First-principles data

* CaTa2N2 [R-3m]: r²SCAN unit cell volume (hexagonal axes) 201.2 Å³, number of formula units Z 3
* MgSn4SeTe4 [I4mm]: DFT-LDA cell volume (20 atoms) 574.8 Å³, volume per atom 28.74 Å³
* MnCo5Al4 [P4/mmm]: r²SCAN unit-cell volume (10 atoms) 114.3 Å³, volume per atom 11.43 Å³
* MnBO3 [R-3]: r²SCAN cell volume (hexagonal axes) 269.7 Å³, number of atoms in the cell 30
* MnAsSe4 [C2/m]: r²SCAN+rVV10 conventional cell volume (Z = 2) 267.4 Å³
* Sr2VMoO6 [I4/m]: r²SCAN+U cell volume V (40 atoms) 486.0 Å³
* Ir5Ni [P4/mmm]: GGA-PBEsol volume of the unit cell 80.96 Å³, number of formula units Z 1, volume per atom 13.49 Å³
* Sr2CN2H2 [P-3m1]: GGA-PBEsol cell volume V 115.6 Å³, number of formula units Z 1
* TiNbSiC [P-3m1]: r²SCAN+rVV10 unit cell volume (Z = 2) 106.6 Å³, volume per atom 13.33 Å³
* Cu2BeGeS4 [I-42m]: r²SCAN volume of the conventional unit cell (16 atoms) 274.7 Å³
* BaH2 [Pnma]: B3LYP volume of the conventional unit cell 230.0 Å³, number of atoms in the cell 12, volume per atom 19.17 Å³
* CrPdAg2 [P4/mmm]: GGA-PBEsol unit cell volume (4 atoms) 62.31 Å³
* Sm2FeB4 [Ibam]: GGA-PBE conventional cell volume 445.8 Å³, number of atoms in the cell 28
* CaGaGe [P6_3/mmc]: GGA-PBEsol cell volume 257.8 Å³, number of atoms in the cell 12, volume per atom 21.48 Å³
* Ni [Im-3m]: ADP (force field) cell volume (2 atoms) 21.23 Å³
* HgHfO3 [R-3c]: r²SCAN volume of the unit cell (hexagonal axes, Z = 6) 391.3 Å³
* B4N3P [P-6m2]: PBEsol+D3(BJ) conventional cell volume (8 atoms) 81.46 Å³
* Zr4AuCu [I422]: GGA-PBEsol unit-cell volume (12 atoms) 233.7 Å³
* MgTi3C [Pm-3m]: TM volume of the conventional unit cell (5 atoms) 76.05 Å³, volume per atom 15.21 Å³
* ZnSnBi2 [I-42d]: GGA-PBEsol cell volume 546.0 Å³, number of atoms in the cell 16
* ordered Sc0.75Al0.25N [Pmmm]: AM05 unit cell volume (8 atoms) 84.10 Å³, volume per atom 10.51 Å³
* GaVO4 [F-43m]: HSE cell volume 528.7 Å³, number of formula units Z 4, volume per atom 22.03 Å³
* NiAl [P6/mmm]: HSE unit cell volume (Z = 3) 82.27 Å³, volume per atom 13.71 Å³
* Li2LaY2Ga [P4/mmm]: r²SCAN unit cell volume 155.2 Å³, number of formula units Z 1, volume per atom 25.86 Å³
* Tl3Ga3Se5Te [Cm]: r²SCAN+D3(BJ) cell volume 687.8 Å³, number of formula units Z 2
* Mg2Co3Cu3C2 [P-4m2]: GGA-PBEsol conventional cell volume (Z = 1) 110.4 Å³
* glaserite-type Rb3YV2O8: r²SCAN volume of the conventional unit cell (Z = 1) 244.7 Å³
* MoBr3 [P-62m]: r²SCAN+rVV10 unit-cell volume 229.4 Å³, number of atoms in the cell 8
* In5P4Sb [Cm]: MACE-MPA-0 (machine-learned potential) volume of the conventional unit cell 564.3 Å³, number of formula units Z 2, volume per atom 28.21 Å³
* HfTi2Nb2C4As [R-3m]: r²SCAN cell volume (hexagonal axes) 735.0 Å³, number of formula units Z 6
* Hf5Au2B8 [P-3m1]: GGA-PBEsol volume of the unit cell 173.2 Å³, number of formula units Z 1
* Sc8B2C3 [R-3m]: r²SCAN volume of the unit cell (hexagonal axes) 644.3 Å³, number of formula units Z 3